Simulation summary

Compound  Functional  Static dielectric constant for point-charge screening
enargite-type copper thiophosphate  r2SCAN  9.9